Ni6GaSe2 (I4mm) | r2SCAN meta-GGA | volume of the unit cell 235.4 Å³ | number of atoms in the cell 18
Ti2CuGa3 (Cm) | r2SCAN meta-GGA | volume of the unit cell 178.3 Å³ | number of atoms in the cell 12 | volume per atom 14.86 Å³